Computed values

| compound | symmetry | functional | remark | magnetic moment per formula unit [μB] |
|---|---|---|---|---|
| BaCrO6SrTa | F-43m, cubic | PBEsol+SOC | not the ground state | 3.00 |
| tungsten ditelluride | R3m, rhombohedral | HSE06+D3 | - | 0.00 |
| GaHf6N3 | P21/m, monoclinic | r²SCAN | - | 0.00 |
| Co3GeOs2 | P-3m1, trigonal | GGA-PBEsol | doubtful; another spin order may be lower | 1.15 |
| PdCl2 | Immm | r²SCAN+rVV10 | - | 0.00 |
| BeIr3Si2 | P-3m1, trigonal | r²SCAN | - | 0.88 |
| CaYbF4 | P4/nmm | r²SCAN | - | 0.00 |
| Fe3Pt2Rh | P3m1, trigonal | r²SCAN | another spin order may be lower | 10.02 |
| MnNbO6Sr2 | I4/m, tetragonal | SOGGA | doubtful: it relaxed to a cell whose proportions differ from the given one's by over 8%; other calculations of this phase find no net moment | 2.00 |
| Au3Al4 | I4/mmm | r²SCAN | - | 0.00 |
| Co2Ge3Zr3 | Cmcm, orthorhombic | r²SCAN | - | 0.00 |
| O15SrV10 | Cmce, orthorhombic | HSE | doubtful; other calculations of this phase find no net moment | 6.00 |
| CoCuF3 | P21/m, monoclinic | r²SCAN+U | the magnetic order is undecided | 3.0 |
| O4SiSn | Pbcn, orthorhombic | r²SCAN | - | 0.00 |
| F2NbSe | P4/nmm, tetragonal | r²SCAN+rVV10 | - | 0.00 |
| W8Fe2Al | P4/nmm | r²SCAN | the magnetic order is undecided | 4.42 |
| Mn2O8Sr3 | R-3m, rhombohedral | HSE03 | other calculations of this phase find no net moment | 4.00 |
| NiO4Te | I41md, tetragonal | PBE+U | - | 0.00 |
| H2PtSr | R-3m, rhombohedral | HSE | - | 0.00 |
| CrF7V | Cm, monoclinic | r²SCAN+U+rVV10 | the magnetic order is undecided | 2.00 |
| Co5LaSi3 | Cmcm, orthorhombic | r²SCAN | - | 0.00 |
| MnFe3 | P63/mmc | GGA-PBEsol | doubtful | 0.42 |
| Ge3Te5Zn2 | R3m, rhombohedral | r²SCAN+rVV10 | - | 0.00 |
| CsF6InMg2 | Fm-3m, cubic | r²SCAN+rVV10 | - | 0.00 |
| Sr4VRe2O12 | R-3 | r²SCAN | another spin order may be lower | 2.98 |
| Mg2Te3Zn | Cc, monoclinic | HSE | - | 0.00 |
| BaGaO6SbSr | F-43m, cubic | r²SCAN+rVV10 | - | 0.00 |
| As3Ir4La2Mn | P-4m2, tetragonal | PBEsol+SOC | not the ground state | 2.15 |
| MgZn2Te3 | Cc | r²SCAN | - | 0.00 |
| Sn2TeS | Pmc21 | r²SCAN+rVV10 | - | 0.00 |
| BaSrLaBiO6 | P-1 | r²SCAN | - | 0.00 |
| K2Nb2WO9 | P21/m | r²SCAN | - | 0.00 |